First-principles data

[r2SCAN] tetragonal Al5Ni4Rh in P4/mmm, no. 123: (ρλ)_max (worst transport axis) = 10.7 ×10⁻¹⁶ Ω m²
[r2SCAN] rhombohedral NpRh3S8Tl3 in R-3m, no. 166: magnetic moment per atom = 0.20 μ_B/atom
[r²SCAN+rVV10] triclinic AlCl3H9N3 in P-1, no. 2: mh* at 26° from [01−1] = 3.0 m_0, mh* at 15° from [1−1−1] = 7.7 m_0, mh* at 26° from [111] = 30 m_0
[r²SCAN+SOC] tetragonal FeNb14W in P4/mmm, no. 123: magnetocrystalline anisotropy constant = 0.13 MJ/m³, MCA energy = 0.23 meV per magnetic atom
[r2SCAN] trigonal Au2BaIn2Sr in P-3m1, no. 164: size of the In NMR quadrupolar coupling CQ = 425 MHz, max. NQR freq. (In) = 70.9 MHz
[r2SCAN] orthorhombic N3NbSc2 in Pnma, no. 62: interband ε2 at 0.5 eV = 24, interband ε2 at 0.75 eV = 24, interband ε2 at 1 eV = 28, interband ε2 at 1.25 eV = 12, interband ε2 at 1.5 eV = 6.2, interband ε2 at 2 eV = 2.5
[TM] CoIr7 in Fm-3m: E_f = 0.02 eV atom⁻¹
[PET-MAD-S 1.6+D3(BJ) (machine-learned potential)] monoclinic F3KSn in P21/m, no. 11: E_f = -2.74 eV atom⁻¹
[r2SCAN] trigonal As3Ga4Sb in P3m1, no. 156: mean atomic volume = 24.3 Å^3/atom
[HISS] Pb2SeTe in I41/amd, (110) surface, 8.9 Å film: surface ionization potential = 5.25 eV
[r²SCAN with HSE06 band edges] orthorhombic BaCu2Se2 in Pnma, no. 62, H at an interstitial site (H(i)), in the growth environment that most promotes this defect: defect formation energy at mid-gap = 1.91 eV
[HSE06+SOC] triclinic Mg(H2PO4)2·4H2O in P-1, no. 2, free carriers (electrons): Seebeck coefficient (1e+18 cm⁻³ doping, 600 K) = -495 uV/K, Seebeck coefficient (1e+19 cm⁻³ doping, 600 K) = -299 uV/K, Seebeck coefficient (1e+20 cm⁻³ doping, 600 K) = -124 uV/K
[RS-DDH] trigonal Cd3MgTe4 in P3m1, no. 156, +1% [1-100] uniaxial strain: calculated band gap = 1.88 eV
[r²SCAN+rVV10 with HSE06 band edges] HgIn4P4S in R3m, F on S's site, in the growth that favours it most (remark: further charges may be stable): defect formation energy at mid-gap = 0.68 eV
[HSE06] BaWO4 in Cmcm: calculated minimum vertical gap between the valence and conduction bands = 3.54 eV, calculated energy gap including spin-orbit interaction = 3.43 eV, calculated minimum direct band gap with spin-orbit coupling = 3.48 eV
[r2SCAN] Ba3Sn5 in Cmcm, +3% biaxial strain in the (001) plane, other dimensions held: mean NN distance = 3.247 Å, shortest center-to-vertex distance in the Ba coordination polyhedron = 3.525 Å, maximum first-shell bond length around barium = 4.046 Å
[r²SCAN+U] triclinic CuHfLiNd3O28S4Te4 in P1, no. 1 (remark: 4f moments left out; the magnetic order is undecided): highest magnetic moment on any atom = 0.73 Bohr magnetons
[r²SCAN+rVV10] monoclinic K2La2S6Sn in C2/m, no. 12: effective hole mass along a direction tilted 7° from the normal to the b–c plane = 1.9 m_0, effective hole mass parallel to b = 1.9 m_0, valence-band hole effective mass at an angle of 7° to c = 6.8 m_0
[r2SCAN] tetragonal AuCu5Pd4 in P4/mmm, no. 123: (ρλ)_max (worst transport axis) = 13.8 ×10⁻¹⁶ Ω m²
[r²SCAN+rVV10] monoclinic HoPaSe4 in C2/m, no. 12: m*e (∥ layers) = 4.4 m_0, density-of-states mass of conduction electrons = 11 m_0, conduction-band effective DOS at room temperature = 9.1e+20 cm^-3, energy distance from the lowest conduction band to the next = 0.01 eV, effective mass of holes = 0.66 m_0, hole effective mass parallel to the layers = 0.59 m_0
[r2SCAN] amorphous iron-cobalt-boron (55 at.% Fe, 20 at.% Co and 25 at.% B) (remark: a learned potential made the glass; this method failed its lab check): lattice thermal conductivity κL at room temperature = 0.85 W/mK
[HSE06] rhombohedral HfS3Sr in R-3, no. 148: calculated band gap = 3.37 eV
[r2SCAN] cubic Cu6GaO8 in Fm-3m, no. 225: wavelength of the reflectance dip = 610 nm, reflectance at the dip = 16 %
[HSE06] Rb2PbGeI6 in Fm-3m: calculated minimum vertical gap between the valence and conduction bands = 1.20 eV, calculated energy gap including spin-orbit interaction = 0.34 eV, calculated minimum direct band gap with spin-orbit coupling = 0.34 eV
[r²SCAN+rVV10] monoclinic Ba2S4V in P21/m, no. 11: E_hull = 17 meV per atom, cohesive energy (E_coh) = 5.00 eV atom⁻¹, volumetric mass density = 3.99 g cm⁻³
[HSE06] tetragonal MoPt6Zn in P4/mmm, no. 123, fixed MgMoPt6 cell: electronic DOS in a window of about ±0.2 eV centered on the Fermi energy = 0.459 states/eV per atom
[r2SCAN] BaAg2Au2 in I4/mmm: interband ε2 at 0.5 eV = 49, interband ε2 at 0.75 eV = 58, interband ε2 at 1 eV = 34, interband ε2 at 1.25 eV = 16, interband ε2 at 1.5 eV = 9.0, interband ε2 at 2 eV = 7.1
[OFR2] hexagonal PtRu5 in P-6m2, no. 187: electronic DOS in a window of about ±0.2 eV centered on the Fermi energy = 0.918 states/eV per atom
[r2SCAN] Mg3Cu7Si4 in C2/m: L* value = 81, CIE 1976 a* coordinate = 1, colour coordinate b* = 6, CIELAB chroma C* = 6
[evGW@r²SCAN] LiZn2ScO4 in I-42m: calculated band gap = 5.44 eV
[r²SCAN+U] SrAlCr2O8 in Cm: mean Bader charge on strontium atoms = 1.70 e, mean Bader charge on aluminum atoms = 2.61 e, mean Bader charge on chromium atoms = 2.18 e, mean Bader charge on oxygen atoms = -1.08 e
[r2SCAN] MnRh6Pt in P4/mmm: distance between nearest rhodium atoms = 2.67 Å, minimum Mn–Rh interatomic distance = 2.69 Å, minimum Rh–Pt interatomic distance = 2.70 Å